Within LDA, Au4SrAs2 (space group R-3m) is found to have a volume of the unit cell (hexagonal axes, 21 atoms) of 409.3 Å³. Zn5NiV4O16 (space group C2/m) was studied in MACE-MPA-0 (machine-learned potential), where its volume of the unit cell equals 606.6 Å³ and its number of formula units Z equals 2. Within r²SCAN, Fe3Ga2Si2 (space group I4/mmm) is found to have a volume of the unit cell of 165.6 Å³, a number of formula units Z of 2 and a volume per atom of 11.83 Å³. rock-salt lead telluride was studied in r²SCAN+D4, where its volume of the unit cell (Z = 4) equals 275.8 Å³ and its volume per atom equals 34.47 Å³.